RbMnPu2Se4 (Cmcm) | r2SCAN+rVV10 | energy above hull 37 meV/atom | cohesive energy 4.44 eV/atom | states at Fermi level 0.70 per eV per atom | unenhanced Sommerfeld coefficient 13.20 mJ/(mol K²) | density 6.92 g/cm³ | formation energy with spin-orbit coupling -1.589 eV/atom
LuTc2 Laves phase | r²SCAN | energy above hull 0.0 meV/atom | cohesive energy 5.90 eV/atom | states at Fermi level 1.08 per eV per atom | unenhanced Sommerfeld coefficient 7.65 mJ/(mol K²) | density 11.65 g/cm³
Mg6Zn5Al (Cmmm) | r²SCAN | energy above hull 69 meV/atom | cohesive energy 1.81 eV/atom | states at Fermi level 0.31 per eV per atom | unenhanced Sommerfeld coefficient 8.9 mJ/(mol K²) | density 3.91 g/cm³
Eu3InO (Pm-3m) | r2SCAN+rVV10 | energy above hull 0.0 meV/atom | cohesive energy 4.10 eV/atom | states at Fermi level 1.80 per eV per atom | unenhanced Sommerfeld coefficient 21.15 mJ/(mol K²) | density 7.81 g/cm³
ScIr3Ge7 (R-3c) | r²SCAN | energy above hull 50 meV/atom | cohesive energy 5.18 eV/atom | states at Fermi level 0.08 per eV per atom | unenhanced Sommerfeld coefficient 2.1 mJ/(mol K²) | density 10.35 g/cm³ | formation energy with spin-orbit coupling -0.388 eV/atom
MoNi3Pd3 (P63/m) | r²SCAN | energy above hull 66 meV/atom | cohesive energy 4.55 eV/atom | states at Fermi level 0.57 per eV per atom | unenhanced Sommerfeld coefficient 9.31 mJ/(mol K²) | density 10.76 g/cm³
ScNi2RhB (P4/mmm) | r²SCAN | energy above hull 97 meV/atom | cohesive energy 5.55 eV/atom | states at Fermi level 0.65 per eV per atom | unenhanced Sommerfeld coefficient 7.65 mJ/(mol K²) | density 7.41 g/cm³
La2NiSn (Pnma) | r²SCAN | energy above hull 0.0 meV/atom | cohesive energy 4.61 eV/atom | states at Fermi level 0.48 per eV per atom | unenhanced Sommerfeld coefficient 4.52 mJ/(mol K²) | density 6.71 g/cm³ | formation energy with spin-orbit coupling -0.672 eV/atom